compound & symmetry & case & method & result \\
\hline
LiScAgIn & F-43m & - & r²SCAN & convex hull distance ΔE$_{hull}$ 0.0 meV atom⁻¹; cohesive energy (E$_{coh}$) 3.12 eV atom⁻¹; density of states at the Fermi level 0.15 per eV per atom; bare linear specific-heat coefficient γ$_b$ 1.40 mJ/(mol K²); mass density 6.22 g/cm³ \\
(0 0 1)-oriented CoS$_2$Cl$_2$ surface & C2/m & slab thickness = 13.9 Å & PBEsol+DMFT & electronic specific heat coefficient C$_{el}$/T 18.520 mJ/(mol K²) \\